Calculated properties

- RhPTe (P21/c): hybrid DFT (HSE06) calculated least direct gap 1.02 eV, calculated band gap with spin-orbit coupling 0.49 eV, calculated least direct gap with spin-orbit coupling 0.87 eV
- CdHgSeS (R3m): GW (G0W0 from HSE06) calculated least direct gap 1.00 eV, quasiparticle weight at valence top 0.76, quasiparticle weight at conduction bottom 0.79, calculated band gap with spin-orbit coupling 0.91 eV, calculated least direct gap with spin-orbit coupling 0.91 eV
- Pb2TmSbO6 (C2/m): hybrid DFT (HSE06) (remark: 4f levels left out) calculated least direct gap 3.54 eV
- Sn12PoS23 (P1): HSE06+D3 calculated least direct gap 1.02 eV, calculated band gap with spin-orbit coupling 0.95 eV, density 4.91 g/cm³, energy above competing phases 85 meV/atom
- Mg4RbAsP2 (P4/mmm): hybrid DFT (HSE06) calculated least direct gap 2.09 eV, calculated band gap with spin-orbit coupling 1.75 eV
- silver diphosphide (P21/c): hybrid DFT (HSE06) calculated least direct gap 1.35 eV, calculated band gap with spin-orbit coupling 1.23 eV
- TaBr4Cl (P-1): hybrid DFT (HSE06) calculated least direct gap 3.15 eV
- Ra3P6O6N8 (P-3): hybrid DFT (HSE06) calculated least direct gap 5.88 eV, calculated band gap with spin-orbit coupling 5.88 eV, calculated least direct gap with spin-orbit coupling 5.88 eV